InSb2Al2P5 (C2221)
functional: r2SCAN
unit cell volume (Z = 4): 1011 Å³

Na4LiCu5O6F2 (P21/m)
functional: r2SCAN
unit cell volume: 415.1 Å³
number of atoms in the cell: 36

Ti3C2N (P-3m1)
functional: optB86b-vdW
unit cell volume: 59.26 Å³
number of formula units Z: 1

Co3PdSiGe (Pm)
functional: SevenNet-0 (machine-learned potential)
unit cell volume (12 atoms): 146.8 Å³